Computed values

At the SCAN level, Hf2NbMn3 (R-3m, #166) shows a near-Fermi-level density of states (DOS, window half-width ≈ 0.2 eV) of 0.805 states/eV per atom, a spin polarisation in the vicinity of the Fermi level of -36.50 % and a largest on-site spin moment of 2.341 μ_B. According to r²SCAN+rVV10, SrAg2NpCl8 (P-1, #2) has a Np spin moment magnitude (with SOC) of 2.72 μ_B and a total spin moment M_spin with spin–orbit coupling (SOC) of 2.87 μB per formula unit. At the r²SCAN+U level, Zn3Mn2O7 (Cmc2_1, #36) shows a CBM effective mass of 1.00 m0. At the DFT (r2SCAN) level, Ca3Pd3Au (Cmcm, #63) shows a V/N of 22.2 Å³ per atom. At the DFT (r2SCAN) level, Gd5Rh3 (P6_3/mcm, #193) shows a density of states at the Fermi level of 0.59 per eV per atom. At the DFT (PBEsol) level, NpZr2C2N (P4/nmm) shows a bulk modulus B of 212 GPa. According to DFT (r2SCAN), Ba2Ga3Al4Ge (P-4m2, #115) (biaxially strained by +4.5% in the (001) plane) has an out-of-plane strain ε_⊥ for the (001) orientation of -2.908 %. At the rVV10 level, Kr (Fm-3m, #225) shows a bulk modulus B of 6 GPa. Measurements on Kr (fcc, Fm-3m) find a bulk modulus of 3.61 GPa (low temperature).